{"compound": "Zn2HgCdTe2Se2", "space_group": "Pm", "method": "DFT (PBEsol)", "mean distance from Te to its 4 nearest neighbours [Å]": 2.714, "mean distance from Se to its 4 nearest neighbours [Å]": 2.566}